Simulation summary

| compound | symmetry | method | result |
|---|---|---|---|
| YNi6Si6 | P-4b2 | r²SCAN | shortest Ni–Si distance 2.26 Å; shortest Y–Si distance 3.04 Å; shortest Y–Ni distance 3.07 Å |
| ordered Ba₀.₅Ca₀.₅IrSi | P4mm | r²SCAN+rVV10 | shortest Ir–Si distance 2.39 Å; shortest Ca–Si distance 3.08 Å; shortest Ba–Si distance 3.34 Å |
| Ag₂CuSc | I4̄m2 | r²SCAN | shortest Cu–Ag distance 2.85 Å; shortest Sc–Ag distance 2.85 Å; shortest Sc–Cu distance 2.85 Å |
| BrHOSn | C2/m | r²SCAN+rVV10 | shortest O–H distance 0.97 Å; shortest Sn–O distance 2.20 Å; shortest H–Br distance 2.77 Å |